First-principles data

With r²SCAN, we obtain for La4Zn3Al (R-3m) a reflectivity for light of wavelength 450 nm of 64 %, a reflectivity for light of wavelength 550 nm of 62 %, a reflectivity for light of wavelength 633 nm of 59 % and a reflectivity for light of wavelength 650 nm of 59 %.

With r2SCAN+rVV10 shifted to the HSE06 gap, we obtain for Rb2CdP2S6 (P21/c, No. 14) a refractive index at 589 nm nearly normal to the ab plane of 2.11, a refractive index n along [010] at λ = 589 nm of 2.18 and a refractive index for 589 nm light polarised at an angle of 10° to the a-axis of 2.29.

With r2SCAN + SOC, we obtain for electron transport in Rh2WO6 (P42/mnm, No. 136) (remark: The undoped crystal's own electrons and holes change the coefficient by 10 μV/K or more up to 10¹⁹ per cm³ at 300 K, up to 10²⁰ at 600 K and up to 10²⁰ at 900 K, and the second set's often at heavier doping and lower temperature too. Those values hang on the gap, and on giving electrons and holes the same relaxation time. r2SCAN usually makes a gap too narrow. HSE06 gives these bands a gap of 1.21 eV) a Seebeck coefficient S at T = 600 K and doping concentration 1e+18 cm⁻³ of -40 μV K⁻¹, a Seebeck coefficient S at T = 600 K and doping concentration 1e+19 cm⁻³ of -44 μV K⁻¹, a Seebeck coefficient S at T = 600 K and doping concentration 1e+20 cm⁻³ of -81 μV K⁻¹ and a Seebeck coefficient S at T = 600 K and doping concentration 1e+21 cm⁻³ of -98 μV K⁻¹.

With r²SCAN, we obtain for TiRhGe (P-62m, No. 189) a mean net atomic charge of Ti from Bader analysis of 1.45 e, a mean net atomic charge of Rh from Bader analysis of -0.91 e and a mean net atomic charge of Ge from Bader analysis of -0.54 e.

Calculations on the (02-21) facet of IrAlSi6 (R-3, No. 148) with r²SCAN yield a vacuum work function of 4.51 eV.

Calculations on SiSe2 (P21/c, No. 14) with HSE yield a computed E_g (monolayer) of 3.59 eV.

Calculations on a-SiAlOxNy (Si:Al = 64:36, O:N = 48:52) with r2SCAN+rVV10 (remark: a learned potential made the glass) yield a mass density (ρ) of 2.922 g/cc, an elastic modulus of 171.718 GPa, an average coordination number of the cations of 4.086, an average bond length of 1.750 Å and an energy of formation from the elements of -1.979 eV per atom.

Calculations on Sn2SiS2Se4 (P3m1) (on the lattice of Sn2GeS2Se4) with r2SCAN+D3(BJ) yield a lowest optical phonon frequency at Γ (imaginary shown as negative) of 18.86 cm⁻¹.